Calculated properties

formula	symmetry	functional	remark	result	experimental value
amorphous Ge45Se55	-	r²SCAN+rVV10	a learned potential made the glass	density 4.620 g/cm³; Young's modulus 24.748 GPa; mean coordination 2.893; mean bond length 2.466 Å; formation energy -0.150 eV/atom	-
LiCo2Rh	Pm	r2SCAN meta-GGA	-	density 7.94 g/cm³; energy above competing phases 32 meV/atom; cohesive energy 4.17 eV/atom; states at Fermi level 0.66 per eV per atom	-
a-Co87Zr13	-	r2SCAN meta-GGA	a learned potential made the glass	density 8.505 g/cm³; formation energy -0.005 eV/atom	-
NaMgBrCl2	Pnma	r2SCAN meta-GGA	-	density 2.87 g/cm³; energy above competing phases 40 meV/atom; cohesive energy 3.32 eV/atom	-
inverse spinel manganese cobaltite	Imma	r²SCAN+U	-	density 5.56 g/cm³	-
Na3Zr2ClO6	Cm	r2SCAN meta-GGA	-	density 3.62 g/cm³; energy above competing phases 197 meV/atom; cohesive energy 5.24 eV/atom	-
Ni2InGaO5	P-1	r²SCAN+U	-	density 6.57 g/cm³	-
LiInSe2 (lithium indium diselenide)	P-4m2	r²SCAN+rVV10	-	density 4.52 g/cm³; energy above competing phases -51 meV/atom; cohesive energy 3.44 eV/atom	LiInSe2 (orthorhombic, Pna21): density 4.47 g/cm³
melt-quenched amorphous Se78Sb14Ga8	-	a learned potential	-	density 4.681 g/cm³; number density 33.474 atoms/nm³	-
Ti6C2O	C2/m	r2SCAN meta-GGA	-	density 4.63 g/cm³; energy above competing phases 40 meV/atom; cohesive energy 6.27 eV/atom; states at Fermi level 0.47 per eV per atom	-
melt-quenched amorphous Hf0.71La0.23Al0.06O1.01N0.57	-	r²SCAN+rVV10	a learned potential made the glass	density 8.548 g/cm³; Young's modulus 131.696 GPa; mean coordination of the cations 5.919; mean bond length 2.218 Å; formation energy -2.950 eV/atom	-
PbMg5Se6	C2/m	DFT (PBEsol)	-	density 5.112 g/cm³; mean distance to the nearest neighbour 2.704 Å; lattice constant a 6.836 Å; lattice constant b 11.85 Å; lattice constant c 6.829 Å; β of the conventional cell 109.5 °	-
Ni2CuIn	P4/mmm	r2SCAN meta-GGA	-	density 9.479 g/cm³; mean distance to the nearest neighbour 2.606 Å; lattice constant a 3.826 Å; lattice constant c 3.539 Å; mean distance from the Ni site to its 12 nearest neighbours 2.639 Å	-
(H3O)Fe2O(AsF6)4F	Pm	r²SCAN+U+rVV10	-	density 3.39 g/cm³; energy above competing phases 28 meV/atom	-
Mn8Ge	I4/mmm	r2SCAN meta-GGA	-	density 6.60 g/cm³; energy above competing phases 31 meV/atom; cohesive energy 3.34 eV/atom; states at Fermi level 0.56 per eV per atom	-
amorphous Ge47Te53	-	r²SCAN+rVV10	a learned potential made the glass	density 5.51 g/cm³	-